When Tl3VBr7 [C2, monoclinic] is calculated with r²SCAN+U+rVV10, the magnitude of the V spin magnetic moment with spin-orbit coupling is 1.78 Bohr magnetons and the net spin magnetisation including spin-orbit coupling is 1.05 μB per formula unit.